DFT results

wolframite-type MgWO$_{4}$ was studied in the study of doping limits (r2SCAN, against HSE06's band edges), where its n-type doping limit below the conduction-band bottom equals -0.07 eV and its p-type doping limit above the valence-band top equals 1.52 eV.

Within the study of doping limits (r2SCAN, against HSE06's band edges), MgGa$_{2}$SiAs$_{4}$ (I$\bar{4}$2m) is found to have a n-type doping limit below the conduction-band bottom of 0.43 eV and a p-type doping limit above the valence-band top of 0.56 eV.

Ca3PbS4 (Pmmm) was studied in the study of doping limits (r2SCAN+rVV10, against HSE06's band edges), where its n-type doping limit below the conduction-band bottom equals 1.02 eV and its p-type doping limit above the valence-band top equals -1.09 eV.